Computed values

According to DFT (r2SCAN), the (211) surface of PmCu2BS4 (I-42m) has a surface energy σ of 0.6 J m-2.
At the r²SCAN+rVV10 level, Cu-MOF-74 (C<sub>8</sub>H<sub>2</sub>Cu<sub>2</sub>O<sub>6</sub>) shows a shear modulus μ of 7.8 GPa, a Young's modulus E of 20.7 GPa, a ν of 0.33, a theoretical density of 1.34 g/cc, a hydrostatic bulk modulus of 20.3 GPa and a universal anisotropy factor A<sub>U</sub> of 5.7.
At the DFT (r2SCAN) level, V<sub>2</sub>O (No. 14) (ISPIN = 1) shows a theoretical density of 6.23 g/cc, a crystal binding energy relative to isolated atoms of 5.45 eV/atom and an electronic density of states at the Fermi level N(E<sub>F</sub>) of 0.531 per eV per atom.
At the DFT (r2SCAN) level, TiRhSi (P21/m) shows an absorptive part ε<sub>2</sub> of the interband dielectric function averaged from 800 to 2500 nm of 32.
At the r²SCAN+D3 level, Te-As-Ge glass (33 at.% As and 13 at.% Ge, balance Te) (remark: a learned potential made the glass) shows an energy of formation of 0.089 eV/atom.
At the DFT (r2SCAN) level, CuPt<sub>5</sub>Rh<sub>4</sub> (No. 123) shows a density of states at the Fermi energy of 1.17 per eV per atom.
At the r²SCAN+rVV10 level, TlFr<sub>2</sub>Br<sub>4</sub> (No. 139) shows an average Bader charge of Fr of 0.87 e, an average Bader charge of Tl of 0.88 e and an average Bader charge of Br of -0.65 e.
In experiments on MnO2 (phase not stated), the density is 5.03 g/cm³ (synthetic). In experiments on MnO2 (pyrolusite, P42/mnm), the bulk modulus is 260 GPa (isothermal). At the r²SCAN+U level, gamma-manganese(IV) oxide (No. 12) shows a shear modulus μ of 84.3 GPa, a Young's modulus E of 220 GPa, a ν of 0.30, a theoretical density of 4.97 g/cc, a hydrostatic bulk modulus of 172 GPa and a universal anisotropy factor A<sub>U</sub> of 3.5.
According to r²SCAN with HSE06 band edges, Ge<sub>Zr</sub> in hafnium zirconate (HfZrO<sub>4</sub>) (No. 65) has an unpaired electron number in the q = +1 state of 1, an unpaired electron number in the q = 0 state of 0.00 and an unpaired electron number in the q = -2 state of 0.00.
At the vdW-DF2 level, IrRuTi<sub>2</sub> (No. 225) shows an average DOS within approximately ±0.4 eV of the Fermi level of 1.253 states/eV per atom.
At the a learned potential, harmonic, on a structure that the potential relaxed and DFT didn't level, La2YTa3O12 (C2/c) shows a minimum optical mode frequency at Γ from a machine-learning force field (MLFF, imaginary modes negative) of 74 cm⁻¹, a ML-potential frequency of the top Gamma-point phonon excluding the LO shift of 827 cm⁻¹, a lowest vibrational wavenumber among modes that double the unit cell (machine-learned force field, negative when imaginary) of 51 cm⁻¹, a MLIP maximum phonon frequency of 852 cm⁻¹ and an upper edge divided by lower edge of the lowest-frequency gap in the phonon spectrum computed with a machine-learning force field (1 without a gap) of 1.01.
According to r²SCAN+rVV10, TbNdCs<sub>2</sub>S<sub>4</sub> (No. 164) has an effective mass of electrons of 0.55 mₑ.
According to DFT (r2SCAN), Sr3Ir2Zn4 (C2/m) has a ρλ along the worst axis of 34.3 ×10⁻¹⁶ Ω m².
At the r²SCAN+U+rVV10 level, V<sub>2</sub>LiOF<sub>7</sub> (No. 12) shows a total magnetic moment per atom of 0.0 μB per atom.
At the r²SCAN with HSE06 band edges level, Si vacancy in Sr3Ta6Si4O26 (P-62m) (in the growth that favours it most) shows a defect formation energy at the valence band maximum (q = -3) of 12.63 eV and a defect formation energy at the valence band maximum (q = -4) of 15.11 eV.
At the r²SCAN+rVV10 level, Ca<sub>2</sub>O<sub>2</sub>F<sub>2</sub> (No. 12) shows a total magnetic moment per atom of 0.0 μB per atom.
According to hybrid DFT (HSE06), Al<sub>4</sub>AsP<sub>3</sub> (No. 156) has a calculated smallest direct gap of 2.815 eV.
At the r²SCAN+U level, a (001) slab of ferrous aluminate (FeAl<sub>2</sub>O<sub>4</sub>) (No. 141) (terminated by half a layer of Fe, with 2 O beneath, from the bulk band edges) shows an E<sub>vac</sub> − E<sub>VBM</sub> of 4.3 eV.
At the PET-OMAD-S (machine-learned potential) level, Pt<sub>2</sub>Mo (No. 71) ([010] axis strained uniaxially by -3%) shows a strain energy of 10.31 meV/atom and a uniaxial stress σ (positive in tension) of -7.335 GPa.
According to r²SCAN+SOC, electrons in the conduction band of laurionite-type barium hydroxide iodide has a Seebeck coefficient (1e+18 cm⁻³ doping, 900 K) of -640 uV/K, a Seebeck coefficient (1e+19 cm⁻³ doping, 900 K) of -443 uV/K, a Seebeck coefficient (1e+20 cm⁻³ doping, 900 K) of -252 uV/K and a Seebeck coefficient (1e+21 cm⁻³ doping, 900 K) of -103 uV/K.
According to HSE06+D3(BJ), Pt3TeS3Se2 (Cm) has an atomic volume of 18 Å^3/atom.
According to DFT (r2SCAN), SnMn<sub>4</sub>Ti<sub>5</sub> (No. 123) has a relative change in magnetic moment per unit volumetric strain, (dM/M)/(dV/V) of 2.03 and a hydrostatic bulk modulus of 71.5 GPa.
According to DFT (PBEsol), ZrSiSb2 (Amm2) has a lowest Γ-point phonon frequency excluding acoustic modes (imaginary reported as negative) of -98.65 cm⁻¹.
According to DFT (r2SCAN), AuNi<sub>4</sub>La<sub>2</sub>Si<sub>3</sub> (No. 115) has a plasma frequency of 4.06 eV, a r.m.s. Fermi speed of 3.80 ×10⁵ m/s, a λ × ρ<sub>0</sub> of 12.4 ×10⁻¹⁶ Ω m², a minimum plasma frequency of 2.56 eV, a Drude plasma energy (maximum over directions) of 4.64 eV and a ρλ product along the best axis of 9.72 ×10⁻¹⁶ Ω m².